Formula & Space group & Method & Result \\
\hline
trigonal CaMgFe4O8 & P-31m, no. 162 & HSE06 hybrid DFT & unit cell volume 170.4 Å³; number of atoms in the cell 14 \\
BaZn & Pm-3m & PET-OMAD-S (machine-learned potential) & unit cell volume 63.84 Å³; number of atoms in the cell 2 \\
hexagonal HfC & P63/mmc, no. 194 & DFT (PBE) & conventional cell volume 59.46 Å³; number of atoms in the cell 4 \\
cubic Li2IrCd & F-43m, no. 216 & optB86b-vdW & conventional cell volume (Z = 4) 248.3 Å³; volume per atom 15.52 Å³ \\
CuCd3(O2)4 & P-1 & r2SCAN+U & cell volume 139.9 Å³; number of formula units Z 1 \\
orthorhombic CrMn5 & Amm2, no. 38 & MEAM (force field) & unit-cell volume (Z = 2) 149.0 Å³ \\
trigonal AgRhS2 & P-3m1, no. 164 & PET-OMAD-S (machine-learned potential) & unit cell volume (4 atoms) 66.01 Å³ \\
hexagonal PdSe2 & P63/mmc, no. 194 & rVV10 & cell volume 131.3 Å³; number of atoms in the cell 6 \\